First-principles data

Q: What does r²SCAN give for Zn2Sn2As3Sb (C2) ((001)-plane biaxial strain: -1.6%)?
A: The lattice constant a is 13.17 Å, the cell parameter along the b axis is 5.880 Å, the c-axis lattice parameter is 6.046 Å, the density ρ is 5.651 g/cc, the average nearest-neighbor distance is 2.510 Å and the d_min(Zn–first shell) is 2.453 Å.

Task: estimate the r²SCAN+D4 result for Li2CdGe(0001) (P63/mmc).
Answer: WF 2.53 eV

Q: What does r²SCAN give for gamma-MnS(21-30) (MnS termination above MnS, from the bulk band edges)?
A: The surface electron affinity is 3.62 eV.

Q: What does r²SCAN with spin–orbit coupling give for HgZn3Se4 (Pmn21)?
A: The intrinsic Saa(600 K) is -656 μV K⁻¹, the intrinsic Saa(900 K) is -446 μV K⁻¹, the Seebeck tensor component Sbb at 600 K without doping is -702 μV K⁻¹, the Seebeck tensor component Sbb at 900 K without doping is -460 μV K⁻¹, the Seebeck coefficient Sc of the undoped material at 600 K is -782 μV K⁻¹ and the Seebeck coefficient Sc of the undoped material at 900 K is -512 μV K⁻¹.

Q: What does HSE06 give for Sc3GaAlSb5 (Imm2)?
A: The theoretical direct band gap is 1.281 eV.

Q: What does HSE06 give for a Ru interstitial in Pb2ZrTiO6 (R3m) (remark: further charges may be stable)?
A: The trap level Et − Ev (4+/2+) is 1.34 eV, the trap depth Ec − Et (4+/2+) is 2.57 eV, the trap level Et − Ev (2+/+) is 2.24 eV, the trap depth Ec − Et (2+/+) is 1.66 eV, the trap level Et − Ev (+/0) is 2.65 eV and the trap depth Ec − Et (+/0) is 1.25 eV.

Task: estimate the r²SCAN result for Mg6HfS8(210) (Fm-3m) (Mg2S2 (out of Mg2HfS4) termination above Mg4S4, from the bulk band edges).
Answer: surface ionization potential 5.98 eV

Q: What does r²SCAN give for MnFeSi (Pnma)?
A: The per-atom electron population of the occupied Mn(3d) states is 5.8, the EF-referenced center of mass of the occupied Mn 3d partial DOS is -2.73 eV, the per-atom electron population of the occupied Fe(3d) states is 6.9, the EF-referenced center of mass of the occupied Fe 3d partial DOS is -2.68 eV, the per-atom electron population of the occupied Si(3p) states is 3.2 and the EF-referenced center of mass of the occupied Si 3p partial DOS is -4.43 eV.

Q: What does r²SCAN with spin–orbit coupling give for Sr5Bi2O2 (P4/mmm) (remark: The undoped crystal's own electrons and holes change the coefficient by 10 μV/K or more up to 10¹⁸ per cm³ at 600 K and up to 10¹⁹ at 900 K, and the second set's often at heavier doping and lower temperature too. Those values hang on the gap, and on giving electrons and holes the same relaxation time. r2SCAN usually makes a gap too narrow. HSE06 gives these bands a gap of 0.63 eV)?
A: The intrinsic electrical conductivity in the a direction divided by the relaxation time at 300 K is 9.5e-05 ×10¹⁸ per Ω m s, the intrinsic electrical conductivity in the a direction divided by the relaxation time at 600 K is 0.023 ×10¹⁸ per Ω m s, the intrinsic electrical conductivity in the a direction divided by the relaxation time at 900 K is 0.18 ×10¹⁸ per Ω m s, the σcc/τ at zero doping and T = 300 K is 0.00014 ×10¹⁸ per Ω m s, the σcc/τ at zero doping and T = 600 K is 0.037 ×10¹⁸ per Ω m s and the σcc/τ at zero doping and T = 900 K is 0.33 ×10¹⁸ per Ω m s.

Task: estimate the r²SCAN result for an a-SiO2/largely crystalline HfO2 stack with a dipole layer of 50% Cs/50% Nb oxide (remark: a learned potential made the glass).
Answer: ΔVt -1.120 V, additional thickness 3.677 Å and energy per cation with respect to the bulk crystalline oxide -1.260 eV

Task: estimate the HSE06 result for delafossite LaCuO2 (R-3m) (+1% uniaxial strain along [11-20]).
Answer: lowest zone-center optical phonon frequency (negative if imaginary) 114.6 cm^-1

Q: What does WC give for Sr2BO3Br (P321) (remark: doubtful: it includes the strain energy of another functional's geometry)?
A: The heat of formation is -2.66 eV per atom.

Q: What does PBEsol give for SrCa2Te3(11-20) (P-3m1) (film 13.6 angstroms in thickness)?
A: The surface electron affinity is 2.90 eV.

Task: estimate the r²SCAN+rVV10 result for AgC2N3 (Pnma) (remark: has imaginary modes).
Answer: wavenumber of the most imaginary phonon mode -66 cm^-1, largest phonon frequency in the Brillouin zone 2350 cm^-1 and frequency of the highest longitudinal optical (LO) mode at the Γ point 2350 cm^-1

Q: What does r²SCAN with spin–orbit coupling give for Cs2MnF6 (Fm-3m)?
A: The m_orb(Mn) for M ∥ a is -0.017 μ_B.

Task: estimate the r²SCAN result for ScZr2Ag (Pmma).
Answer: single-crystal elastic constant C11 154 GPa, single-crystal elastic constant C12 55.2 GPa, single-crystal elastic constant C13 55.4 GPa, single-crystal elastic constant C22 129 GPa, single-crystal elastic constant C23 75.9 GPa and single-crystal elastic constant C33 148 GPa

Task: estimate the r²SCAN result for Mn6BGe2 (P-62m).
Answer: heat of formation -0.23 eV per atom

Task: estimate the DD-RSH-CAM result for O vacancy in ZrO2 (P42/nmc) (remark: further charges may be stable).
Answer: trap level Et − Ev (2+/0) 5.09 eV and trap depth Ec − Et (2+/0) 1.57 eV

Task: estimate the r²SCAN+D3(BJ) result for a 2D form of InSeF (C2/m) (1L).
Answer: cleavage energy 0.25 J m-2

Q: What does r²SCAN with HSE06 band edges give for a Cd-site vacancy in Cd2SnSiP4 (I-4) (multiplicity 2, Wyckoff letter c, fractional position 0, 0.5, 0.25)?
A: The number of unpaired electrons per defect of charge -1 is 1 and the number of unpaired electrons per defect of charge -2 is 0.00.

Q: What does r²SCAN+rVV10 give for SrCaSb2As2 (Pm)?
A: The L* (CIELAB colour) is 78, the CIELAB a* (+ red, − green) is 0.00, the CIELAB yellow-blue coordinate b* is 8 and the chroma in the CIE L*a*b* colour space is 8.

Q: What does r²SCAN give for TiMoS3 (P21/m)?
A: The net spin moment is 0.00 Bohr magnetons per atom.

Q: What does r²SCAN give for CoAu2Zn5 (I4/mmm)?
A: The heat of formation is -0.10 eV per atom.

Q: What does r²SCAN+rVV10 give for IrBrCl2 (Cm)?
A: The Ir–Cl nearest-neighbor distance is 2.35 Å and the Ir–Br nearest-neighbor distance is 2.47 Å.